Calculated properties

According to r²SCAN, CaTa2Ir2 [I4/mmm] has an energy above hull (E_hull) of 0.0 meV atom⁻¹, an energy of cohesion of 7.05 eV/atom, an electronic density of states at the Fermi level N(EF) of 0.54 per eV per atom, a γ_band of 6.40 mJ/(mol K²), a calculated density of 12.7 g/cm³ and an E_form (SOC) of -0.616 eV/atom.

At the r2SCAN, harmonic, at constant volume level, tetragonal Ta3Tc [P4/mmm, No. 123] (element: Tc) shows a CV(298 K) from r2SCAN harmonic phonons of 94.8 J/(mol K).

At the PBEsol+DMFT level, tetragonal IrNiSi [P4/nmm, No. 129] shows a Sommerfeld coefficient γ of 7.263 mJ/(mol K²).

According to r²SCAN, monoclinic CuSc2B4O10 [P21/c, No. 14] has an entropy of lattice vibrations at 50 K of 5 J/(mol K), an entropy of lattice vibrations at 100 K of 31 J/(mol K), an entropy of lattice vibrations at 200 K of 107 J/(mol K), an entropy of lattice vibrations at 298 K of 189 J/(mol K), an entropy of lattice vibrations at 600 K of 401 J/(mol K) and an entropy of lattice vibrations at 1000 K of 593 J/(mol K).

According to r2SCAN+rVV10, Cu2MnSnTe3S [Cm] has a constant-volume heat capacity (Cv, 50 K) of 81.6 J/(mol K), a constant-volume heat capacity (Cv, 100 K) of 142.4 J/(mol K), a constant-volume heat capacity (Cv, 200 K) of 180.8 J/(mol K), a constant-volume heat capacity (Cv, 298 K) of 190.4 J/(mol K), a constant-volume heat capacity (Cv, 600 K) of 196.8 J/(mol K) and a constant-volume heat capacity (Cv, 1000 K) of 198.4 J/(mol K).

At the a learned potential, harmonic, at constant volume, without any electrons' part, on a structure that the potential relaxed and DFT didn't level, trigonal SrMn(CO3)2 [P-31c, No. 163] shows a harmonic heat capacity at 298 K by a learned potential of 159 J/(mol K).

At the r²SCAN level, hexagonal MoCrGaC [P63mc, No. 186] shows an energy above hull (E_hull) of 3 meV atom⁻¹, an energy of cohesion of 5.03 eV/atom, an electronic density of states at the Fermi level N(EF) of 0.36 per eV per atom, a γ_band of 3.40 mJ/(mol K²) and a calculated density of 7.53 g/cm³.

According to PBEsol+DMFT, Ti2Cu3 [P4/nmm] (+1.2% biaxial strain in the (001) plane) has a Sommerfeld coefficient γ of 13.105 mJ/(mol K²).

According to r²SCAN, tetragonal ZrNbCu2Sn4 [P4mm, No. 99] has an energy above hull (E_hull) of 46 meV atom⁻¹, an energy of cohesion of 4.29 eV/atom, an electronic density of states at the Fermi level N(EF) of 0.24 per eV per atom, a γ_band of 4.48 mJ/(mol K²), a calculated density of 8.43 g/cm³ and an E_form (SOC) of -0.171 eV/atom.

According to r2SCAN+rVV10, beta-BiI [C2/m] has an entropy of lattice vibrations at 50 K of 29.0 J/(mol K), an entropy of lattice vibrations at 100 K of 57.0 J/(mol K), an entropy of lattice vibrations at 200 K of 89.6 J/(mol K), an entropy of lattice vibrations at 298 K of 109.0 J/(mol K), an entropy of lattice vibrations at 600 K of 143.8 J/(mol K) and an entropy of lattice vibrations at 1000 K of 169.2 J/(mol K). Experimentally, it has a standard entropy of 29.5 cal/(mol K) (298 K).

At the r²SCAN level, tetragonal Fe5Rh4Ir [P4/mmm, No. 123] shows an energy above hull (E_hull) of 12 meV atom⁻¹, an energy of cohesion of 5.44 eV/atom, an electronic density of states at the Fermi level N(EF) of 0.84 per eV per atom, a γ_band of 19.9 mJ/(mol K²), a calculated density of 10.91 g/cm³ and an E_form (SOC) of -0.213 eV/atom.

According to r²SCAN, hexagonal ordered CaCuSb0.5As0.5 [P-6m2, No. 187] has an energy above hull (E_hull) of 26 meV atom⁻¹, an energy of cohesion of 3.74 eV/atom, an electronic density of states at the Fermi level N(EF) of 0.03 per eV per atom, a γ_band of 0.21 mJ/(mol K²), a calculated density of 5.16 g/cm³ and an E_form (SOC) of -0.842 eV/atom.

At the r2SCAN+rVV10 level, rhombohedral Cs3In2Cl9 [R-3c, No. 167] shows an entropy of lattice vibrations at 50 K of 111 J/(mol K), an entropy of lattice vibrations at 100 K of 258 J/(mol K), an entropy of lattice vibrations at 200 K of 458 J/(mol K), an entropy of lattice vibrations at 298 K of 589 J/(mol K), an entropy of lattice vibrations at 600 K of 827 J/(mol K) and an entropy of lattice vibrations at 1000 K of 1004 J/(mol K).

According to r²SCAN, Ag5(PO4)Te [P4/nmm] has a constant-volume heat capacity (Cv, 50 K) of 102 J/(mol K), a constant-volume heat capacity (Cv, 100 K) of 158 J/(mol K), a constant-volume heat capacity (Cv, 200 K) of 204 J/(mol K), a constant-volume heat capacity (Cv, 298 K) of 227 J/(mol K), a constant-volume heat capacity (Cv, 600 K) of 256 J/(mol K) and a constant-volume heat capacity (Cv, 1000 K) of 267 J/(mol K).

According to PBEsol+DMFT, TaRhAl5 [P4/mmm] has a Sommerfeld coefficient γ of 6.461 mJ/(mol K²).

At the r²SCAN level, rhombohedral GaSb3(PO4)6 [R3, No. 146] shows an entropy of lattice vibrations at 50 K of 31 J/(mol K), an entropy of lattice vibrations at 100 K of 122 J/(mol K), an entropy of lattice vibrations at 200 K of 333 J/(mol K), an entropy of lattice vibrations at 298 K of 520 J/(mol K), an entropy of lattice vibrations at 600 K of 966 J/(mol K) and an entropy of lattice vibrations at 1000 K of 1357 J/(mol K).